Simulation summary

r2SCAN predicts that a defect pair of Te on a lattice site and Au on a lattice site in diamond cubic elemental silicon (space group Fd-3m) has an E(d = 3.85 Å) − E(nearest pair) for q = -1 (lowest found) of 0.81 eV and an E(d = 4.52 Å) − E(nearest pair) for q = -1 (lowest found) of 1.10 eV. r2SCAN gives As on B's site next to C on As's site in cubic BAs (space group F-43m) (remark: As_B–C_As(+1) can rearrange into a lower defect; As_B–C_As can rearrange into a lower defect) an E(d = 3.97 Å) − E(nearest pair) for q = +1 (lowest found) of 1.10 eV. r2SCAN predicts that Ge on Al's site next to Li on Al's site in wurtzite AlN (space group P63mc) has an E(d = 4.37 Å) − E(nearest pair) for q = -1 (lowest found) of 0.37 eV. r2SCAN predicts that a defect pair of a substitutional Lu impurity at the Hf site and a substitutional C impurity at the O site in monoclinic hafnium(IV) oxide has an E(d = 3.84 Å) − E(nearest pair) for q = -3 (lowest found) of -0.51 eV, an E(d = 4.02 Å) − E(nearest pair) for q = -3 (lowest found) of -0.47 eV, an E(d = 4.24 Å) − E(nearest pair) for q = -3 (lowest found) of -0.46 eV, an E(d = 4.36 Å) − E(nearest pair) for q = -3 (lowest found) of -0.51 eV, an E(d = 4.45 Å) − E(nearest pair) for q = -3 (lowest found) of -0.46 eV and an E(d = 4.49 Å) − E(nearest pair) for q = -3 (lowest found) of -0.34 eV. r2SCAN gives a defect pair of a substitutional F impurity at the O site and a substitutional F impurity at the O site in monoclinic zirconium(IV) oxide (space group P21/c) an E(d = 3.97 Å) − E(nearest pair) for q = +2 (lowest found) of -0.06 eV, an E(d = 4.03 Å) − E(nearest pair) for q = +2 (lowest found) of -0.07 eV, an E(d = 4.81 Å) − E(nearest pair) for q = +2 (lowest found) of -0.01 eV and an E(d = 5.03 Å) − E(nearest pair) for q = +2 (lowest found) of -0.03 eV. r2SCAN gives a defect pair of a substitutional P impurity at the S site and a substitutional Nb impurity at the Mo site in 2H-moly disulfide an E(d = 3.98 Å) − E(nearest pair) for q = -2 (lowest found) of -0.33 eV, an E(d = 4.61 Å) − E(nearest pair) for q = -2 (lowest found) of -0.60 eV and an E(d = 5.08 Å) − E(nearest pair) for q = -2 (lowest found) of -0.35 eV. r2SCAN gives a defect pair of a substitutional F impurity at the O site and a substitutional F impurity at the O site in α-tin(II) oxide an E(d = 3.81 Å) − E(nearest pair) for q = +2 (lowest found) of 0.18 eV and an E(d = 4.94 Å) − E(nearest pair) for q = +2 (lowest found) of -0.01 eV. r2SCAN gives Ag on Zn's site next to Sn on Zn's site in wurtzite ZnO (space group P63mc) an E(d = 4.56 Å) − E(nearest pair) for q = +1 (lowest found) of 0.33 eV. r2SCAN predicts that a defect pair of a substitutional Si impurity at the As site and a substitutional O impurity at the As site in zinc-blende gallium monoarsenide has an E(d = 5.67 Å) − E(nearest pair) for q = 0 (lowest found) of 0.19 eV. r2SCAN gives a defect pair of a substitutional Al impurity at the Zn site and a substitutional Ag impurity at the Zn site in zinc-blende ZnS (space group F-43m) an E(d = 5.39 Å) − E(nearest pair) for q = 0 (lowest found) of 0.18 eV. r2SCAN predicts that Al on Ge's site next to Bi on Ge's site in diamond-cubic Ge (space group Fd-3m) has an E(d = 4.01 Å) − E(nearest pair) for q = 0 (lowest found) of 0.15 eV, an E(d = 4.71 Å) − E(nearest pair) for q = 0 (lowest found) of 0.16 eV and an E(d = 5.68 Å) − E(nearest pair) for q = 0 (lowest found) of 0.21 eV. r2SCAN gives a defect pair of a substitutional Sn impurity at the In site and a substitutional Si impurity at the In site in CuAu-I ordered GaInAs2 (an ordered alloy) an E(d = 5.87 Å) − E(nearest pair) for q = +2 (lowest found) of -0.08 eV and an E(d = 5.92 Å) − E(nearest pair) for q = +2 (lowest found) of -0.07 eV.